Computed values

| Crystal | Space group | System | Theory | Result |
|---|---|---|---|---|
| La2ScGaO6 | P21/c | temperature: 300 | Boltzmann equation in r2SCAN | κ_l,avg at T = 300 K (r²SCAN) 4.7 W/m·K; worst-direction phonon thermal conductivity k_ph at 300 K (Boltzmann transport, r2SCAN) 4.01 W/m·K; lattice thermal conductivity anisotropy ratio κ_max/κ_min at 300 K (BTE, r2SCAN) 1.32; average phonon broadening relative to mode frequency at 300 K from the BTE with the r2SCAN functional 2.80 %; off-diagonal fraction κ_OD/κ_L at 300 K (BTE, r2SCAN) 10.41 % |
| ruthenium ditelluride (100) on barium hydride bromide (001) | - | - | r2SCAN+rVV10 | separation work 0.55 J m⁻²; d_min (film–substrate) 3.02 Å; interface dipole 0.71 eV |
| Nb3Ge2 | P4/mbm | - | r2SCAN | formation energy per atom -0.49 eV atom⁻¹ |
| Ra2MnCmO6 | Fm-3m | - | r2SCAN+U | computed VBM-to-CBM gap of the insulating spin channel 3.57 eV |